Simulation summary

crystal	symmetry	functional	cell volume V (Z = 2) [Å³]	volume per atom [Å³]
Bi2VAsO8	I-4	CHGNet 0.3.0 (machine-learned potential)	314.4	13.10